Simulation summary

Task: estimate the MACE-MPA-0 (machine-learned potential) result for SnCoGe (space group F-43m).
Answer: conventional cell volume 209.7 Å³, number of atoms in the cell 12 and volume per atom 17.47 Å³